DFT results

Task: estimate the DFT (LDA) result for orthorhombic SnSi₃O₈ [Immm].
Answer: hole effective mass (harmonic mean over directions) 1.302 m0

Task: estimate the DFT (r2SCAN) result for tetragonal Cu₂BaSe₂ [I4/mmm] (-1% isotropic strain within the (001) plane) (remark: doubtful).
Answer: hole effective mass (harmonic mean over directions) 0.356 m0

Q: What does DFT-PBEsol give for orthorhombic Te₂Nb₂O₉ [Fdd2] (remark: doubtful)?
A: The hole effective mass (harmonic mean over directions) is 1.468 m0.

Task: estimate the PBE+D3(BJ) result for trigonal Ga₂SeS [P3m1] (-1.5% isotropic strain within the (0001) plane).
Answer: hole effective mass (harmonic mean over directions) 0.339 m0, E_strained − E_unstrained 4.336 meV atom⁻¹ and half-trace of the in-plane stress tensor (compression negative) -1.914 GPa